First-principles data

Formula; Symmetry; Method; Result
orthorhombic Pr4O4(PO4)Cl; Pmn2_1, orthorhombic; r²SCAN; crystallographic density Dx 5.58 g/cm3
cubic Sc2Ti2O7; Fd-3m, cubic; r²SCAN; "crystallographic density Dx 4.20 g/cm3; cohesion energy 6.88 eV atom⁻¹"
tetragonal Cu2GaBO4; I-4, tetragonal; r²SCAN; "crystallographic density Dx 5.78 g/cm3; decomposition energy (negative if stable) 183 meV atom⁻¹; cohesion energy 5.01 eV atom⁻¹"
lithium niobite (LiNbO2); -; r²SCAN; "crystallographic density Dx 5.75 g/cm3; decomposition energy (negative if stable) -116 meV atom⁻¹; cohesion energy 6.03 eV atom⁻¹"